| Formula | Symmetry | Theory | Result |
|---|---|---|---|
| tetragonal La2Pt2Bi | P4/mbm | r2SCAN+rVV10 | states at Fermi level with spin-orbit coupling 0.54 per eV per atom |
| W6Fe7 | R-3m | r2SCAN | states at Fermi level with spin-orbit coupling 0.85 per eV per atom; cohesive energy with spin-orbit coupling 5.85 eV/atom |